Simulation summary

Formula; Symmetry; Theory; Remark; Result
cubic LiBC4N4; P-43m, #215; B3LYP; -; theoretical minimum direct energy gap 8.484 eV
orthorhombic In2VF4; Pbam, #55; r²SCAN+U; -; "F 2p orbital occupancy per atom 5.6; normalized first moment of the occupied F 2p projected density of states about EF -6.48 eV"
monoclinic LiCrP2S7; C2, #5; r²SCAN+rVV10; -; mean atomic volume 25 Å3/atom
tetragonal Ta2MoCo; P4/mmm, #123; DFT-HSE06; -; "density of states within about 0.2 eV of the Fermi energy 0.524 states/eV per atom; average band velocity magnitude at EF 3.795 10⁵ m/s"
SrNi2Ga2; I4/mmm; DFT-r2SCAN; -; formation enthalpy -0.4 eV atom⁻¹
VN on GaSb(001); -; r²SCAN with HSE06 band edges; "this method failed a lab check: a barrier's change between two contacts on one III–V crystal; this method failed a lab check: a barrier's change between two nitrides or other such compounds on Si or Ge"; "barrier height ΦBn 0.42 eV; barrier height ΦBp 0.11 eV"
orthorhombic Ca2FeOsO6; Pna21, #33; r²SCAN+U; -; mean atomic volume 11 Å3/atom
monoclinic Ba3SnP3; P21/c, #14; r²SCAN + SOC; The undoped crystal's own electrons and holes change the coefficient by 10 μV/K or more up to 10¹⁸ per cm³ at 900 K, and the second set's often at heavier doping and lower temperature too. Those values hang on the gap, and on giving electrons and holes the same relaxation time. r2SCAN usually makes a gap too narrow. HSE06 gives these bands a gap of 1.37 eV; "thermoelectric power of the undoped crystal along its lowest-resistivity direction at 600 K 374 μV/K; thermoelectric power of the undoped crystal along its lowest-resistivity direction at 900 K 310 μV/K; undoped Seebeck coefficient along the second-best conducting direction at 600 K 416 μV/K; undoped Seebeck coefficient along the second-best conducting direction at 900 K 320 μV/K; intrinsic Seebeck coefficient along the least conductive principal axis at 600 K -355 μV/K; intrinsic Seebeck coefficient along the least conductive principal axis at 900 K -315 μV/K"
orthorhombic Sr2LaO3; Immm, #71; r²SCAN+rVV10; -; B0 110 GPa
monoclinic Pb2MgBr6; C2/m, #12; r²SCAN + SOC; -; r2SCAN band gap with spin-orbit coupling 2.83 eV
monoclinic Li5AsO; P21/m, #11; r²SCAN+rVV10; -; "density 2.45 g/cm^3; formation energy with respect to competing phases 29 meV atom⁻¹; cohesive energy (E_coh) 3.30 eV atom⁻¹"
tetragonal TiTa4Mn5; P4/mmm, #123; DFT-r2SCAN; -; mean atomic volume 14 Å3/atom